{"formula": "H7LaMg2", "sg": "P41212", "xc": "r²SCAN", "lattice vibrational entropy at 50 K [J/(mol K)]": 7, "lattice vibrational entropy at 100 K [J/(mol K)]": 27, "lattice vibrational entropy at 200 K [J/(mol K)]": 69, "lattice vibrational entropy at 298 K [J/(mol K)]": 107, "lattice vibrational entropy at 600 K [J/(mol K)]": 212, "lattice vibrational entropy at 1000 K [J/(mol K)]": 318}
{"formula": "Rh3Ni", "sg": "I4/mmm", "case": "(100) surface, 5.6 Å film", "xc": "PBEsol+DMFT", "electronic specific heat coefficient C_el/T [mJ/(mol K²)]": 31.544}
{"formula": "BaFe3(PO4)3", "sg": "Imma", "xc": "r2SCAN+U", "lattice vibrational entropy at 50 K [J/(mol K)]": 19, "lattice vibrational entropy at 100 K [J/(mol K)]": 80, "lattice vibrational entropy at 200 K [J/(mol K)]": 213, "lattice vibrational entropy at 298 K [J/(mol K)]": 327, "lattice vibrational entropy at 600 K [J/(mol K)]": 587, "lattice vibrational entropy at 1000 K [J/(mol K)]": 809}
{"formula": "Mg2Sc2Zn", "sg": "I4/mmm", "xc": "r²SCAN", "energy above the convex hull [meV per atom]": 9, "atomization energy per atom [eV per atom]": 2.77, "electronic density of states at the Fermi level N(E_F) [per eV per atom]": 0.70, "Sommerfeld constant without mass enhancement [mJ/(mol K²)]": 8.20, "ρ_calc [g/cm³]": 3.18}
{"formula": "As2Cu2O4Se2Y", "sg": "C2/m", "xc": "r²SCAN", "energy above the convex hull [meV per atom]": 82, "atomization energy per atom [eV per atom]": 4.53, "electronic density of states at the Fermi level N(E_F) [per eV per atom]": 0.23, "Sommerfeld constant without mass enhancement [mJ/(mol K²)]": 5.9, "ρ_calc [g/cm³]": 5.37}
{"formula": "amorphous As5Te58S37", "xc": "r2SCAN+rVV10", "remark": "a learned potential made the glass", "S_vib(300 K) [k_B per atom]": 5.30, "zero point energy E_ZP [meV per atom]": 25.6}
{"formula": "AgGaPu", "sg": "P-6m2", "xc": "r²SCAN", "energy above the convex hull [meV per atom]": 0.0, "atomization energy per atom [eV per atom]": 3.34, "electronic density of states at the Fermi level N(E_F) [per eV per atom]": 0.63, "Sommerfeld constant without mass enhancement [mJ/(mol K²)]": 4.47, "ρ_calc [g/cm³]": 11.32, "SOC-corrected formation energy [eV per atom]": -0.341}
{"formula": "BaCuRh2", "sg": "R3m", "xc": "r²SCAN", "energy above the convex hull [meV per atom]": 0.0, "atomization energy per atom [eV per atom]": 4.35, "electronic density of states at the Fermi level N(E_F) [per eV per atom]": 0.83, "Sommerfeld constant without mass enhancement [mJ/(mol K²)]": 7.88, "ρ_calc [g/cm³]": 7.49}
{"formula": "Y2Pt4InAl", "case": "(10-10) film, about 8 Å thick, with Co for the outermost Pt", "xc": "PBEsol+DMFT", "electronic specific heat coefficient C_el/T [mJ/(mol K²)]": 53.824}
{"formula": "AgScSe4Sn", "sg": "Imma", "xc": "r2SCAN+rVV10", "energy above the convex hull [meV per atom]": 20, "atomization energy per atom [eV per atom]": 4.00, "electronic density of states at the Fermi level N(E_F) [per eV per atom]": 0.019, "Sommerfeld constant without mass enhancement [mJ/(mol K²)]": 0.28, "ρ_calc [g/cm³]": 5.51, "SOC-corrected formation energy [eV per atom]": -0.902}
{"formula": "SiSeS", "sg": "C2/m", "case": "temperature: 300", "xc": "self-consistent phonons (a learned potential corrected by r2SCAN+rVV10, on DFT's structure as the potential relaxed it when warm)", "lowest static mode wavenumber in the superlattice at room temperature from SCPH using an r2SCAN-corrected machine-learned force field [1/cm]": 8, "static-limit frequency of the lowest-lying mode that doubles the unit cell, from SCPH at room temperature with a machine-learned potential corrected to the r2SCAN level [1/cm]": 8, "static-limit frequency of the softest q = 0 optical phonon at room temperature from SCPH with a machine-learned force field corrected to r²SCAN [1/cm]": 54, "degree of anharmonicity at room temperature (SCPH, machine-learned potential corrected to r2SCAN+rVV10)": 0.216, "vibrational contribution to the free energy at room temperature by SCPH with an interatomic potential corrected to the r2SCAN level [meV per atom]": -0.9, "lattice vibrational entropy at room temperature (SCPH, ML force field corrected to r2SCAN) [J/(mol K)]": 89.1}
{"formula": "tetragonal zirconia (ZrO2)", "xc": "r²SCAN", "lattice vibrational entropy at 50 K [J/(mol K)]": 3.0, "lattice vibrational entropy at 100 K [J/(mol K)]": 12.6, "lattice vibrational entropy at 200 K [J/(mol K)]": 35.4, "lattice vibrational entropy at 298 K [J/(mol K)]": 55.5, "lattice vibrational entropy at 600 K [J/(mol K)]": 100.2, "lattice vibrational entropy at 1000 K [J/(mol K)]": 136.5, "measured": "ZrO2 (phase not stated): standard entropy = 50.36 J/(mol K) (298 K)"}